Cs2TeCl6 (111) with a MnTe (11-20) overlayer by r²SCAN+rVV10 with HSE06 band edges => valence-band offset (MnTe minus Cs2TeCl6) 1.84 eV, conduction-band offset (MnTe minus Cs2TeCl6) -0.284 eV
P-3m1 HfSe2(0001) on R-3m YOF(0001), fit 2 by r²SCAN+rVV10 with HSE06 band edges => valence-band offset (HfSe2 minus YOF) 1.58 eV, conduction-band offset (HfSe2 minus YOF) -4.08 eV
KO (111) with a SrF2 (111) overlayer by r²SCAN+rVV10 with HSE06 band edges => valence-band offset (SrF2 minus KO) -5.86 eV, conduction-band offset (SrF2 minus KO) -1.02 eV
Sb2Te3 (0001) with a ThCu2P2 (10-11) overlayer by r²SCAN+rVV10 with HSE06 band edges => valence-band offset (ThCu2P2 minus Sb2Te3) 0.297 eV, conduction-band offset (ThCu2P2 minus Sb2Te3) 0.434 eV
F-43m ZnSe(111)A on R-3m Sr2NI(0001) by r²SCAN+rVV10 with HSE06 band edges => valence-band offset (ZnSe minus Sr2NI) -1.52 eV, conduction-band offset (ZnSe minus Sr2NI) -1.97 eV
CuGaSe2 (110) with a Ga2AsP (100) [zincblende (110)] overlayer by r²SCAN+rVV10 with HSE06 band edges (remark: not checked against measurements) => valence-band offset (Ga2AsP minus CuGaSe2) 0.16 eV, conduction-band offset (Ga2AsP minus CuGaSe2) 0.55 eV
P42/nmc HgI2(001) on P-1 Ca2V2O7(101), fit 3 by r²SCAN+rVV10 with HSE06 band edges => valence-band offset (HgI2 minus Ca2V2O7) 1.03 eV, conduction-band offset (HgI2 minus Ca2V2O7) -1.71 eV
Fd-3m Ge(111) on Fd-3m Si(111) by r²SCAN+rVV10 with dielectric-dependent hybrid r²SCAN band edges (remark: not checked against measurements) => valence-band offset (Ge minus Si) 0.78 eV, conduction-band offset (Ge minus Si) 0.28 eV; vs measured: the interface of Ge with Si: conduction band offset 0.16 eV (in size, average, amorphous or crystalline overlayers on (111), photoemission); the interface of Si with Ge: valence band offset 0.83 eV (in size, film, Ge pseudomorphically strained on Si, X-ray photoelectron spectroscopy)
La2Zr2O7 (110) with a Te (10-10) overlayer by r²SCAN+rVV10 with HSE06 band edges => valence-band offset (Te minus La2Zr2O7) 2.04 eV, conduction-band offset (Te minus La2Zr2O7) -3.09 eV
LaP (100) with a K2PdCl6 (100) overlayer by r²SCAN+rVV10 with HSE06 band edges => valence-band offset (K2PdCl6 minus LaP) -1.88 eV, conduction-band offset (K2PdCl6 minus LaP) 0.185 eV
InAs (100) with a ZnSnSb2 (100) overlayer, coincidence cell 3 by r²SCAN+rVV10 with HSE06 band edges (remark: not checked against measurements) => valence-band offset (ZnSnSb2 minus InAs) 0.60 eV, conduction-band offset (ZnSnSb2 minus InAs) 0.67 eV
polar orthorhombic ZrO2 (100) with a SrO (100) overlayer by r²SCAN+rVV10 with HSE06 band edges => valence-band offset (SrO minus ZrO2) 0.85 eV, conduction-band offset (SrO minus ZrO2) 0.13 eV
Ba3V2O8 (0001) with a rhombohedral Al2O3 (0001) overlayer by r²SCAN+rVV10 with HSE06 band edges => valence-band offset (Al2O3 minus Ba3V2O8) -0.200 eV, conduction-band offset (Al2O3 minus Ba3V2O8) 2.65 eV
UO2F2 (0001) with an YI3 (0001) overlayer by r²SCAN+rVV10 with HSE06 band edges => valence-band offset (YI3 minus UO2F2) 3.22 eV, conduction-band offset (YI3 minus UO2F2) 2.29 eV
Sr2B2O5 (001) with a TlCl (110) overlayer by r²SCAN+rVV10 with HSE06 band edges => valence-band offset (TlCl minus Sr2B2O5) 1.31 eV, conduction-band offset (TlCl minus Sr2B2O5) -2.59 eV
AlInAs2 (001) [zincblende (100)] with a Te (10-10) overlayer by r²SCAN+rVV10 with HSE06 band edges => valence-band offset (Te minus AlInAs2) 0.46 eV, conduction-band offset (Te minus AlInAs2) -0.53 eV